Task: estimate the DFT (r2SCAN) result for Au7 Ga2 Sr2 in C2/m, no. 12.
Answer: average interband contribution to Im(ε) in the 800–2500 nm range 42

Q: What does DFT (r2SCAN) give for Au9 Ba1 Sr2 in R-3m, no. 166?
A: The average interband contribution to Im(ε) in the 800–2500 nm range is 43.